hexagonal neptunium trichloride [#176] by GGA-PBEsol → volume of the unit cell (Z = 2) 193.9 Å³
orthorhombic copper antimony ditelluride [#65] by r²SCAN → volume of the unit cell 203.9 Å³, number of atoms in the cell 8
rhombohedral SiNH6F [#160] by rev-vdW-DF2 (remark: doubtful: two programs disagree under rev-vdW-DF2) → volume of the unit cell (hexagonal axes) 276.5 Å³, number of formula units Z 3
cubic dinickel phosphide [#225] by HSE → volume of the unit cell 139.5 Å³, number of formula units Z 4, volume per atom 11.63 Å³
monoclinic aluminum monosulfide [#12] by r²SCAN+rVV10 → volume of the unit cell 183.6 Å³, number of formula units Z 4
Ca2ZnNi2 [C2/m] by PET-OMat-S (machine-learned potential) → volume of the unit cell 192.2 Å³, number of atoms in the cell 10
monoclinic Sr2CuCl6 [#14] by r²SCAN+U+rVV10 → volume of the unit cell (Z = 2) 437.9 Å³
monoclinic Zr2ZnN [#12] by r²SCAN → volume of the unit cell (8 atoms) 128.6 Å³